1. C6 Cs2 Fe1 N6 Ni1 [Fm-3m, no. 225]: DFT (r2SCAN) net magnetic moment μ 0.12 μB per atom
2. Fe1 Ge1 O1 S1 [Pca2_1, no. 29], at T = 300 K: DFT (r2SCAN) 100 × F_cubic/F_harmonic at classical thermal displacements 22, percentage contribution of four-phonon processes to the scattering of heat-carrying phonons 14, percent of lattice heat conduction due to interband phonon tunneling 12
3. Li2MgSiSe4 [Pmn21]: DFT (r2SCAN) calculated minimum direct energy gap 3.00 eV
4. Ba2Zn2As2O [C2/m]: DFT (r2SCAN) phonon free energy at 50 K 26 meV per atom, phonon free energy at 100 K 21 meV per atom, phonon free energy at 200 K -2 meV per atom, phonon free energy at 298 K -36 meV per atom, phonon free energy at 600 K -183 meV per atom, phonon free energy at 1000 K -439 meV per atom
5. Br1 H3 S1 [R3m, no. 160], -3% strain applied along the [1-100] axis: optB88-vdW lowest zone-centre optic mode frequency (negative when imaginary) 124.3 1/cm
6. Nb1 Ru1 Zn2 [P4/mmm, no. 123]: PET-MAD-S 1.6 (machine-learned potential) volume per atom 14.7 Å3/atom
7. Rb3BAs2 [C2/c]: r²SCAN + SOC undoped Seebeck coefficient at 900 K -823 μV K⁻¹
8. monoclinic NaSbS2 [C2/c, no. 15]: HSE06+D3 heat of formation -0.80 eV atom⁻¹
9. Re1 Ru1 V2 [P4/mmm, no. 123]: DFT (r2SCAN) EFG tensor eigenvalue Vzz for V 0.07 ×10²¹ V/m², V-site field-gradient asymmetry parameter 0.00, V quadrupolar coupling constant CQ (absolute value) 0.084 MHz, highest ν_NQR(V) 0.018 MHz, EFG tensor eigenvalue Vzz for Re 5.57 ×10²¹ V/m², Re-site field-gradient asymmetry parameter 0.00
10. PdCoO2(01-15) with a dimolybdenum boride (101) overlayer: r²SCAN+rVV10 work of separation W_sep 4.30 J/m2, smallest cross-interface atomic separation 2.02 angstrom, ΔΦ (Mo2B relative to PdCoO2) -0.215 eV
11. BaAuSeF [Cmme]: DFT (r2SCAN) heat of formation -2.25 eV atom⁻¹
12. YInSe3 [R3m], sheet, 1 layer: rVV10 cleavage energy Ecl 0.46 J/m2